We ran RPA@r2SCAN on CdInPS (R3m) and found that its formation enthalpy is -0.57 eV/atom.